According to DFT-r2SCAN, tetragonal Ti3Ru2Ga in P4/mmm has a density of states within about 0.2 eV of the Fermi level of 0.615 states/eV per atom. At the DFT-r2SCAN level, orthorhombic MgTaIr2 in Pmmm shows a density of states within about 0.2 eV of the Fermi level of 0.437 states/eV per atom, a mean Fermi velocity of 5.571 10⁵ m/s, a shear modulus (Hill average) of 100.3 GPa, a Young's modulus (Hill average) of 258.3 GPa, a Poisson's ratio (Hill average) of 0.288 and a longitudinal speed of sound in a polycrystal of 4.617 km/s. At the mBEEF level, tetragonal Fe2CrCSn in P4/mmm shows a density of states within about 0.2 eV of the Fermi level of 0.668 states/eV per atom, a spin polarisation near the Fermi level of -30.45 % and a largest spin moment on one atom of 2.522 μB. At the DFT-HSE06 level, cubic Ta3Zn in Pm-3n shows a density of states within about 0.2 eV of the Fermi level of 0.853 states/eV per atom. According to HSE12s, cubic MnIrCoGe in F-43m has a density of states within about 0.2 eV of the Fermi level of 0.322 states/eV per atom, a spin polarisation near the Fermi level of 6.88 %, a shear modulus (Hill average) of 71.57 GPa, a Young's modulus (Hill average) of 187.2 GPa, an elastic constant C11 of 222.8 GPa and an elastic constant C12 of 132.7 GPa. According to AM05, trigonal Sc2O in P-3m1 has a density of states within about 0.2 eV of the Fermi level of 0.878 states/eV per atom and a mean Fermi velocity of 2.467 10⁵ m/s. According to r²SCAN+SOC, hexagonal Zr3Rh2PdAl3 in P-62m has a density of states within about 0.2 eV of the Fermi level of 0.445 states/eV per atom. According to DFT-r2SCAN, monoclinic NbSi3C4 in Cm has a density of states within about 0.2 eV of the Fermi level of 0.352 states/eV per atom. At the DFT-r2SCAN level, rhombohedral Sn2InN in R3m shows a density of states within about 0.2 eV of the Fermi level of 0.355 states/eV per atom and a mean Fermi velocity of 8.640 10⁵ m/s. At the DFT-r2SCAN level, tetragonal Hf2Al in I4/mmm shows a density of states within about 0.2 eV of the Fermi level of 0.373 states/eV per atom, a mean Fermi velocity of 6.009 10⁵ m/s, a Drude plasma energy (mean over directions) of 4.307 eV, a Drude plasma energy (in the basal plane) of 4.910 eV, a Drude plasma energy (along c) of 2.729 eV and a resistivity times mean free path, ρλ (mean over directions) of 17.08 10⁻¹⁶ Ω m². According to DFT (LDA), trigonal Mg2Pd3Sb in P-3m1 has a density of states within about 0.2 eV of the Fermi level of 0.373 states/eV per atom. According to DFT (LDA), orthorhombic AlCoSe3 in Cmc21 (constrained to the FeCoSe3 lattice) has a density of states within about 0.2 eV of the Fermi level of 0.373 states/eV per atom. At the optB88-vdW+U level, tetragonal LuZnSn2 in P4/nmm shows a density of states within about 0.2 eV of the Fermi level of 0.417 states/eV per atom. At the DFT-HSE06 level, the (101) tetragonal Zr4CoPt surface in P4/mcc (t_film = 6.2 Å) shows a density of states within about 0.2 eV of the Fermi level of 0.615 states/eV per atom. At the PBEsol+SOC level, ε-Mn4N (pressurized to 12 GPa) (remark: doubtful) shows a density of states within about 0.2 eV of the Fermi level of 1.152 states/eV per atom, a largest spin moment on one atom of 3.547 μB and a largest orbital moment on one atom, in size of 0.037 μB. When Mn4N (Pm-3m) at ambient pressure is measured, the ordered moment is 0.9 μB (for Mn, face-centre Mn site, antiparallel to corner Mn). At the DFT-r2SCAN level, cubic TiMnFePt in F-43m shows a density of states within about 0.2 eV of the Fermi level of 0.340 states/eV per atom, a mean Fermi velocity of 3.641 10⁵ m/s, a spin polarisation near the Fermi level of 68.65 % and a largest spin moment on one atom of 3.517 μB. According to r²SCAN+rVV10, the (110) tetragonal Sc2NiAg surface in P4/mmm (t_film = 9.0 Å) has a density of states within about 0.2 eV of the Fermi level of 0.833 states/eV per atom. According to rMS-RPBEl, rhombohedral Ag2ZnIn in R3m has a density of states within about 0.2 eV of the Fermi level of 0.323 states/eV per atom and a mean Fermi velocity of 11.01 10⁵ m/s. At the SG4 level, rhombohedral Ca2Ir3Si in R-3m shows a density of states within about 0.2 eV of the Fermi level of 0.667 states/eV per atom. According to DFT-HSE06, the (100) tetragonal Sr2NbO4 surface in I4/mmm (t_film = 6.0 Å) has a density of states within about 0.2 eV of the Fermi level of 0.263 states/eV per atom. At the GAM level, orthorhombic Ta7In in Cmmm (pressurized to 3 GPa) shows a density of states within about 0.2 eV of the Fermi level of 0.865 states/eV per atom. According to M06-SX, Bi2Te3-type In2Te3 in R-3m (+4.5% uniaxial strain along [11-20]) has a density of states within about 0.2 eV of the Fermi level of 0.163 states/eV per atom. According to DFT-r2SCAN, cubic TaCu3 in Fm-3m has a density of states within about 0.2 eV of the Fermi level of 0.351 states/eV per atom and a mean Fermi velocity of 4.814 10⁵ m/s. At the DFT-PBEsol level, tetragonal V2RhGa in I4/mmm shows a density of states within about 0.2 eV of the Fermi level of 0.699 states/eV per atom, a shear modulus (Hill average) of 79.12 GPa, a Young's modulus (Hill average) of 210.8 GPa, an elastic constant C11 of 322.8 GPa, an elastic constant C12 of 133.6 GPa and an elastic constant C13 of 172.1 GPa.